Simulation summary

According to r²SCAN, the (101) surface of TiAl3 in I4/mmm (ending in half a plane of Al over Al, Al, Al and Ti and, on the other side, ending in half a plane of Al over Al, Ti, Al, Al, Al and Ti) has a mean surface energy of 1.94 J/m² and a mean tensile surface stress averaged over directions of 2.1 N/m.

At the HSE06+D3 level, an atomically thin sheet of LiH₂N in C2/c, no. 15 (3-layer slab) shows a calculated smallest direct gap of 4.097 eV and a hole mass (harmonic mean over directions) of 0.975 m_e.

At the r2SCAN+DMFT at 600 K with a fixed double counting level, Li₅VP₃ in Imm2, no. 44 (double counting: fixed, bands: r2scan, kelvin: 600) shows a magnetic ions' share of the states at the poorer edge of the gap by DMFT, taken as 0 if there is no gap or a wide band sets it of 0.00 %.

According to r²SCAN, Zr₄NiCu in Cmmm, no. 65 has an energy of formation of -0.18 eV/atom.

At the r2SCAN+rVV10 level, Th₃N₃BrF₂ in R3̄m, no. 166 shows a volume of 18.4 Å³/atom.

At the r²SCAN level, the complex formed by substitutional Sn on the Ga site and substitutional N on the As site in zinc blende GaAs shows a binding energy (positive if they attract) (N_As(0) + Sn_Ga(+1) → N_As–Sn_Ga(+1)) of 0.00 eV.

At the r²SCAN level, SrPdGa6 in P4/mmm shows a states at the Fermi level per eV per atom of its element (Sr 4d) of 0.24, a states at the Fermi level per eV per atom of its element (Pd 4d) of 0.12, a states at the Fermi level per eV per atom of its element (Ga 4s) of 0.050 and a states at the Fermi level per eV per atom of its element (Ga 4p) of 0.22.

According to r²SCAN, Li₃As in P6₃/mmc, no. 194 (evaluated at temperature T = 300 K) has a frequency below which heat is carried in 100 nm grains (50%) of 81 cm-1 and a frequency below which heat is carried in 100 nm grains (90%) of 178 cm-1.

According to r2SCAN+rVV10, CsCl-type NdCd(100) deposited on rock-salt NiO(100) has a shortest distance across of 2.31 Å and an interface dipole of -0.83 eV.

At the r²SCAN level, Ni₂IrZn in Pmm2, no. 25 shows a calculated band gap of 0.00 eV.

According to r²SCAN, MgAl₂S₄ in R3̄m, no. 166 has a bulk modulus of 31 GPa.

At the r²SCAN level, Pb₃O₄ in Pbam, no. 55 shows a highest mode slope of 3.7 cm-1/GPa, a highest mode Gruneisen parameter of 0.28, a least Gruneisen parameter of modes from 50 cm-1 of -1.03 and a bulk modulus of 39 GPa.

According to r2SCAN+rVV10 shifted to the HSE06 gap, C₁₀H₁₀Cl₄N₄Zn in C2/c, no. 15 has a refractive index at long wavelengths of 1.79, an electronic permittivity of 3.19, a refractive index at 589 nm of 1.83, a birefringence at long wavelengths of 0.296, a birefringence at 589 nm of 0.336 and a Abbe number of 24.

According to r²SCAN, NaVO2 in C2/m has a mean field temperature of 364 K.

According to HISS, Ti₄ZnInO₂ in P6̄m2, no. 187 (-1.2% isotropic strain within the (101̄0) plane) has a density of states within about 0.2 eV of the Fermi level of 0.414 states/eV per atom, an energy relative to the unstrained cell of 4.027 meV/atom and a mean in-plane stress, positive in tension of -4.093 GPa.

At the r²SCAN level, CaSrV2O6 in I-42m (at 4 GPa) shows a lattice constant a of 5.333 Å, a lattice constant c of 7.587 Å, a density of 5.012 g/cm³, a mean distance to the nearest neighbour of 2.026 Å and a mean distance from the V site to its 6 nearest neighbours of 1.895 Å.